Simulation summary

IrSbTe4 (space group Pc) / r2SCAN+rVV10 / unit-cell volume: 664.3 Å³ / number of atoms in the cell: 24
orthorhombic PbTe (space group Cmcm, No. 63) / rev-vdW-DF2 / unit-cell volume: 271.5 Å³ / number of atoms in the cell: 8 / volume per atom: 33.94 Å³
trigonal Al₂InGa₃N₃P₃ (space group P31m, No. 157) / DFT (PBEsol) / unit-cell volume: 189.8 Å³ / number of atoms in the cell: 12
LiIrB (space group Fddd) / DFT (PBE) / unit-cell volume: 596.6 Å³ / number of atoms in the cell: 48
tetragonal InSb₃ (space group P4/nmm, No. 129) / r2SCAN+rVV10 / unit-cell volume (8 atoms): 234.9 Å³
orthorhombic Pb₂SnTiO₆ (space group Imm2, No. 44) / LDA+U / unit-cell volume (Z = 2): 256.6 Å³
elpasolite Cs₂NaScCl₆ / DFT (PBEsol) / unit-cell volume (Z = 4): 1127 Å³
orthorhombic LiCoPO₄ (space group Cmcm, No. 63) / r2SCAN+U / unit-cell volume (28 atoms): 275.0 Å³ / volume per atom: 9.820 Å³
tetragonal MgCN₂ (space group I4̄2d, No. 122) / DFT (PBEsol) / unit-cell volume: 442.2 Å³ / number of formula units Z: 8
tetragonal AlGaAs₂ (space group P4/mmm, No. 123) / RPBE / unit-cell volume: 78.24 Å³ / number of atoms in the cell: 4 / volume per atom: 19.56 Å³
trigonal CdAs₂O₆ (space group P3̄1m, No. 162) / PET-OMat-S (machine-learned potential) / unit-cell volume: 104.7 Å³ / number of formula units Z: 1
tetragonal BaSr₃Bi₂O (space group I4mm, No. 107) / r2SCAN+rVV10 / unit-cell volume (Z = 2): 457.4 Å³ / volume per atom: 32.67 Å³
Au2S (space group Pn-3m) / WC / unit-cell volume: 145.7 Å³ / number of formula units Z: 2
rocksalt BaTe / DFT (PBEsol) / unit-cell volume: 334.7 Å³ / number of atoms in the cell: 8
monoclinic Cu₃In₂AlO₆ (space group C2/m, No. 12) / DFT (PBEsol) / unit-cell volume (Z = 2): 297.4 Å³
WTi3C4 (space group R-3m) / MACE-MPA-0 (machine-learned potential) / unit-cell volume (hexagonal axes, Z = 3): 244.6 Å³ / volume per atom: 10.19 Å³